Simulation summary

When Sn<sub>7</sub>C (space group Pm) (+5.4% shear strain between [001] and [010]) is calculated with r2SCAN, the minimum optical phonon frequency ω<sub>min</sub> at the Γ point (imaginary modes negative) is 27.05 cm^-1.
When PdAu<sub>3</sub>H (space group R-3m) is calculated with G0W0 from r2SCAN, the excited-electron lifetime at 2 eV from one-shot GW is 13.5 fs, the λ<sub>IMFP</sub> of electrons at an energy of 2 eV (G0W0) is 16.7 nm, the λ<sub>IMFP</sub> of electrons at an energy of 5 eV (G0W0) is 2.7 nm, the inelastic lifetime τ of 2 eV holes in the G0W0 approximation is 16.5 fs and the inelastic scattering length of holes at 2 eV in the G0W0 approximation is 4.3 nm.